Calculated properties

Q: What does r2SCAN give for Cr$_4$GaB$_4$ in Immm?
A: The cell volume V is 333.7 Å³ and the number of atoms in the cell is 36.

Q: What does TM give for Sc$_2$CdO$_4$ in R3m?
A: The unit cell volume (hexagonal axes, 21 atoms) is 283.1 Å³.

Q: What does r2SCAN give for PbLaAlS$_4$ in P2$_1$?
A: The unit cell volume is 344.7 Å³, the number of formula units Z is 2 and the volume per atom is 24.62 Å³.

Task: estimate the mBEEF result for K$_2$SF$_4$Cl$_2$ in I4/m.
Answer: conventional cell volume (18 atoms) 388.0 Å³

Task: estimate the PBEsol result for Ru$_3$NiAl$_6$ in Amm2.
Answer: unit cell volume 265.6 Å³ and number of formula units Z 2

Q: What does PBEsol give for PtZn$_3$ in I4/mmm?
A: The unit-cell volume (Z = 2) is 110.2 Å³.

Task: estimate the PBEsol result for ScHf$_3$Pt$_2$ in Pmc2$_1$.
Answer: unit cell volume (12 atoms) 237.5 Å³

Q: What does r2SCAN give for La$_3$PdAu$_2$Hg$_2$In in Amm2?
A: The unit cell volume is 446.8 Å³ and the number of atoms in the cell is 18.